DFT results

tetragonal Ca2La2In2N [I41/amd, No. 141] / r2SCAN / electric field gradient V_zz at N 2.05 ×10²¹ V/m² / electric field gradient asymmetry η at the nitrogen nucleus 0.00 / magnitude of C_Q(N) 1.01 MHz / highest nuclear quadrupole resonance frequency of nitrogen 0.761 MHz
tetragonal Rb2KTeH [P4/mmm, No. 123], bismuth replacing tellurium, 1 in 8 / r²SCAN+D4 / energy of substitution 2.65 eV
In8P5As3 [Cm], Fe substituting for In (site 5 of 6), 1 in 16 / HSE06 (remark: doubtful) / computed largest gap near E_F 0.620 eV
monoclinic Na3LaU2Se6 [C2/m, No. 12] / r²SCAN+rVV10 / energy above hull (E_hull) 1 meV per atom / cohesive energy E_c 4.70 eV atom⁻¹ / calculated density 5.91 g/cm^3 / formation enthalpy with spin-orbit coupling -1.692 eV atom⁻¹
orthorhombic Li8As2Se [Immm, No. 71] / r2SCAN / electron DOS effective mass 0.47 mₑ / effective DOS N_c (T = 300 K) 8.1e+18 per cm³ / energy separation to the next conduction band 1.62 eV / valence-band hole effective mass 0.60 mₑ / hole density-of-states effective mass 1.3 mₑ / VB effective density of states at room temperature 3.9e+19 per cm³
orthorhombic NaPa2WO8 [Cmmm, No. 65] / r²SCAN shifted to the HSE06 gap / computed excess of the optical onset over the energy gap 0.21 eV / direct optical absorption onset E_onset at 10 μm⁻¹ 2.05 eV / absorption coefficient at 589 nm from direct transitions 18 per μm / photovoltaic efficiency limit of a 0.5 μm film from direct optical transitions 21.9 %
trigonal ordered Ga0.25Al0.75Sb0.25As0.75 [P3m1, No. 156], -1.2% biaxial strain in the (0001) plane / MACE-MPA-0 (machine-learned potential) / atomic volume 24.5 Å^3/atom
PdNiP [P-62m] / rMS-RPBEl / atomic volume 12.4 Å^3/atom
monoclinic ordered K1.5Na0.5AuSb [Pm, No. 6], mercury replacing gold, 1 in 8 / SevenNet-0+D3(BJ) (machine-learned potential) / energy of substitution 0.18 eV
rhombohedral Sr3Sc4O9 [R3, No. 146] / r²SCAN+rVV10 / calculated density 4.49 g/cm^3 / energy relative to competing phases 46 meV per atom / cohesive energy E_c 6.61 eV atom⁻¹
orthorhombic ScAlSiO5 [Pbca, No. 61] / r2SCAN / atomic volume 12.6 Å^3/atom
monoclinic Tl3Ho2BiTe6 [C2/m, No. 12] / r²SCAN+rVV10 / hole mass 5° off the c-axis 0.21 mₑ / effective mass of holes at 5° to the bc-plane normal 0.33 mₑ / hole eff. mass (b direction) 0.38 mₑ
trigonal ordered Ga0.5Al0.5N [P3m1, No. 156] / r2SCAN / ∂E_g/∂p 37.2 meV/GPa / computed dE_g/d ln V -7.60 eV / computed derivative of the smallest direct gap with respect to ln V -7.60 eV / bulk modulus B 205 GPa; vs measured: Ga0.5Al0.5N (alloy, P63mc): pressure slope of the gap 40 meV/GPa
ThOS [P4/nmm], holes / HSE06 with spin–orbit coupling / maximum power factor per unit relaxation time (PF/τ) at room temperature 6.4 ×10¹⁰ W/(m K² s) / maximum power factor per unit relaxation time (PF/τ) at 600 K 16 ×10¹⁰ W/(m K² s) / maximum power factor per unit relaxation time (PF/τ) at 900 K 28 ×10¹⁰ W/(m K² s)
monoclinic PrCrO4Cl [C2/m, No. 12] / r2SCAN (remark: 4f levels left out) / energy above hull (E_hull) 0.0 meV per atom / calculated density 3.91 g/cm^3
La3Bi2Te [Immm] / r2SCAN / DOS near E_F (about ±0.2 eV) 0.371 states/eV per atom
tetragonal Ta2CrFe [P42/mmc, No. 131] / PBEsol+SOC / magnetic moment 0.07 Bohr magnetons per atom
InAlSe3 [R3m], sheet, 2 layers / r²SCAN+D3(BJ) / cleavage energy E_cl 0.41 J/m2
tetragonal Fe2GeO4 [I41/a, No. 88], at 600 K / r²SCAN+U / phonon frequency below which 50% of the heat is carried 87 cm⁻¹ / phonon frequency below which 90% of the heat is carried 214 cm⁻¹
monoclinic KPO3 [P21/c, No. 14], calcium replacing potassium, site 4e at 0.23 0.08 0.88, in the growth that favours it most / r²SCAN with HSE06 band edges / midgap formation energy 0.24 eV
4H-SiC [P63mc], Ti on Si's site next to interstitial C / r2SCAN / metastable (2+/+) CTL above the VBM 0.64 eV / metastable (+/0) CTL above the VBM 0.71 eV
K2Ba5Mg3H18 [R-3m], start: r²SCAN / G0W0 from r²SCAN / lowest direct E_g^QP (G0W0 from r2SCAN) 3.58 eV / minimum direct gap minus fundamental gap from G0W0 on top of r2SCAN 0.08 eV
orthorhombic KNbO3, +1.6% biaxial strain in the (010) plane, other dimensions held / r2SCAN / lowest zone-center optical phonon frequency (negative if imaginary) -174.0 cm⁻¹ / average high-frequency dielectric constant 4.786 / directionally averaged long-wavelength refractive index 2.188; vs measured: unstrained KNbO3 (Amm2): electronic permittivity 4.69, refractive index 2.33 (at 633 nm)
(001) monoclinic HfS3 surface [P21/m, No. 11], top layer 2 S, then Hf, from the bulk band edges / HSE06 / conduction band minimum below the vacuum level 4.59 eV
SrIr5Ge3 [Cmcm] / r2SCAN / magnetic moment 0.00 Bohr magnetons per atom
tetragonal Pd5PbP [P4/mmm, No. 123] / vdW-DF3-opt2 / atomic volume 16.2 Å^3/atom
trigonal ZnMnSe2 [P3m1, No. 156] / r2SCAN / atomic volume 23.9 Å^3/atom
Te-for-Ge/Si substitution at the NiSi0.5Ge0.5(10-1)/Si0.5Ge0.5(111) heterointerface, 1.88×10¹⁴ per cm² / r2SCAN (remark: an idealized interface; this method failed its lab check) / barrier height for electrons (Φ_B,n) 0.28 eV / Φ_Bp 0.32 eV
tetragonal Ni2AuAl [P4/mmm, No. 123] / MACE-MPA-0 (machine-learned potential) / c44 92.24 GPa / Voigt-Reuss-Hill Poisson ratio ν_VRH 0.369 / longitudinal wave speed c_L in a polycrystal 4.428 km s⁻¹ / polycrystalline shear wave velocity 2.017 km s⁻¹ / Debye temperature from elastic wave velocities 286.9 K
ZnSi7As2 [I-4m2] / an independent-particle absorption spectrum (r²SCAN, shifted to HSE06's gap) / computed absorption onset relative to the band gap 0.83 eV / birefringence Δn at 589 nm 0.113 / RI at 589 nm 3.71
rhombohedral ordered Sr0.25Ca0.75S [R-3m, No. 166] / r2SCAN / lowest zone-center optical phonon frequency (negative if imaginary) 87.13 cm⁻¹ / average high-frequency dielectric constant 4.514 / directionally averaged long-wavelength refractive index 2.125 / optical anisotropy Δn (n_e − n_o) 0.001
Ga2SiSe [I-42d] / TASK / computed TASK lowest direct band gap minus fundamental band gap 0.34 eV